{"compound": "beta-PdBi2", "method": "DFT (PBE)", "net moment [μB/formula unit]": 0.00}
{"compound": "ZrTa3C4", "space_group": "R-3m", "method": "r2SCAN meta-GGA", "net moment [μB/formula unit]": 0.00}
{"compound": "CuS2", "space_group": "Pa-3", "method": "r2SCAN meta-GGA", "net moment [μB/formula unit]": 0.00}
{"compound": "MnPdCoPt5", "space_group": "Pmm2", "method": "LAK", "remark": "another spin order may be lower", "net moment [μB/formula unit]": 7.69}
{"compound": "NiF3", "space_group": "Pm-3m", "method": "DFT (PBEsol)", "net moment [μB/formula unit]": 0.48}
{"compound": "Fe2Ru4InGa", "space_group": "P4/mmm", "method": "TM", "remark": "another spin order may be lower", "net moment [μB/formula unit]": 6.43}
{"compound": "Tl3La2NpTe6", "space_group": "C2/m", "method": "r2SCAN+rVV10", "net moment [μB/formula unit]": 0.00}
{"compound": "MnFe2Co3", "space_group": "P4/mmm", "method": "DFT (PBEsol)", "net moment [μB/formula unit]": 13.55}
{"compound": "Rh2Ga", "space_group": "Pnma", "method": "r2SCAN meta-GGA", "net moment [μB/formula unit]": 0.00}
{"compound": "LaAlH6", "space_group": "R-3", "method": "r2SCAN meta-GGA", "net moment [μB/formula unit]": 0.00}
{"compound": "RbAuF4", "space_group": "P4/mbm", "method": "r2SCAN meta-GGA", "net moment [μB/formula unit]": 0.00}
{"compound": "PbMnCl6", "space_group": "Pmma", "method": "DFT-LDA", "remark": "another spin order may be lower", "net moment [μB/formula unit]": 3.87}